CuCrSbO6 (P42nm) by r2SCAN+U → conventional cell volume 184.3 Å³, number of atoms in the cell 18, volume per atom 10.24 Å³
In (R-3m) by DFT-PBEsol → unit cell volume (hexagonal axes) 230.8 Å³, number of atoms in the cell 9
Zr₄CN (Cmmm) by hybrid DFT (HSE06) → unit cell volume (12 atoms) 197.4 Å³, volume per atom 16.45 Å³
Ga₂Te₃ (Imm2) by DFT (r2SCAN) → conventional cell volume 322.9 Å³, number of formula units Z 2